Simulation summary

Formula & Space group & Theory & Result \\
\hline
CsH$_{5}$P$_{2}$O$_{6}$ & C2/c, monoclinic & r2SCAN & ⟨q$_{Bader}$⟩(Cs) 0.93 e; ⟨q$_{Bader}$⟩(H) 0.17 e; ⟨q$_{Bader}$⟩(P) 3.67 e; ⟨q$_{Bader}$⟩(O) -1.52 e \\
CrPa8S17 & C2/m & r2SCAN & ⟨q$_{Bader}$⟩(Cr) 1.36 e; ⟨q$_{Bader}$⟩(Pa) 2.22 e; ⟨q$_{Bader}$⟩(S) -1.13 e \\
ErPS & Pnma, orthorhombic & r2SCAN & ⟨q$_{Bader}$⟩(Er) 1.89 e; ⟨q$_{Bader}$⟩(P) -0.58 e; ⟨q$_{Bader}$⟩(S) -1.31 e \\
Mg$_{14}$MnBi & Amm2, orthorhombic & r2SCAN & ⟨q$_{Bader}$⟩(Mn) -2.88 e; ⟨q$_{Bader}$⟩(Bi) -2.23 e \\
Hf$_{4}$AgIn$_{5}$ & P4/mmm, tetragonal & r2SCAN & ⟨q$_{Bader}$⟩(Hf) 0.79 e; ⟨q$_{Bader}$⟩(Ag) -0.28 e; ⟨q$_{Bader}$⟩(In) -0.58 e \\
K2Rh2SnO6 & C2/m & r2SCAN & ⟨q$_{Bader}$⟩(K) 0.85 e; ⟨q$_{Bader}$⟩(Rh) 1.31 e; ⟨q$_{Bader}$⟩(Sn) 2.43 e; ⟨q$_{Bader}$⟩(O) -1.12 e \\
Sc$_{4}$Cu$_{3}$Ag & Pmmm, orthorhombic & r2SCAN & ⟨q$_{Bader}$⟩(Sc) 1.51 e; ⟨q$_{Bader}$⟩(Cu) -1.50 e; ⟨q$_{Bader}$⟩(Ag) -1.54 e \\
ThNi$_{2}$Al$_{3}$ & P6/mmm, hexagonal & r2SCAN & ⟨q$_{Bader}$⟩(Th) 1.60 e; ⟨q$_{Bader}$⟩(Ni) -1.93 e; ⟨q$_{Bader}$⟩(Al) 0.75 e \\
CaLaBr$_{4}$ & C2/c, monoclinic & r²SCAN+rVV10 & ⟨q$_{Bader}$⟩(Ca) 1.59 e; ⟨q$_{Bader}$⟩(La) 1.47 e; ⟨q$_{Bader}$⟩(Br) -0.77 e \\
Cu$_{3}$SnBr$_{2}$F$_{6}$ & C2/m, monoclinic & r²SCAN+U & ⟨q$_{Bader}$⟩(Cu) 0.84 e; ⟨q$_{Bader}$⟩(Sn) 2.85 e; ⟨q$_{Bader}$⟩(Br) -0.46 e; ⟨q$_{Bader}$⟩(F) -0.74 e \\
Hf$_{3}$ZrN$_{2}$ & P$\bar{3}$m1, trigonal & r2SCAN & ⟨q$_{Bader}$⟩(Hf) 1.02 e; ⟨q$_{Bader}$⟩(Zr) 1.26 e; ⟨q$_{Bader}$⟩(N) -1.96 e \\
K$_{3}$NaTl$_{2}$Cl$_{6}$ & C2/m, monoclinic & r²SCAN+rVV10 & ⟨q$_{Bader}$⟩(K) 0.85 e; ⟨q$_{Bader}$⟩(Na) 0.90 e; ⟨q$_{Bader}$⟩(Tl) 0.71 e; ⟨q$_{Bader}$⟩(Cl) -0.81 e \\
Ba$_{4}$Ag$_{2}$Au$_{5}$ & P2/m, monoclinic & r2SCAN & ⟨q$_{Bader}$⟩(Ba) 1.34 e; ⟨q$_{Bader}$⟩(Ag) -0.45 e; ⟨q$_{Bader}$⟩(Au) -0.89 e \\
PdPtIn$_{2}$ & Fm$\bar{3}$m, cubic & r2SCAN & ⟨q$_{Bader}$⟩(Pd) -0.49 e; ⟨q$_{Bader}$⟩(Pt) -1.08 e; ⟨q$_{Bader}$⟩(In) 0.78 e \\
NaFeAs & P4/nmm, tetragonal & r2SCAN & ⟨q$_{Bader}$⟩(Na) 0.82 e; ⟨q$_{Bader}$⟩(Fe) 0.50 e; ⟨q$_{Bader}$⟩(As) -1.32 e \\
Ca$_{2}$Ir$_{2}$ZnAl & Ibam, orthorhombic & r2SCAN & ⟨q$_{Bader}$⟩(Ca) 1.35 e; ⟨q$_{Bader}$⟩(Ir) -2.45 e; ⟨q$_{Bader}$⟩(Zn) 0.26 e; ⟨q$_{Bader}$⟩(Al) 1.95 e \\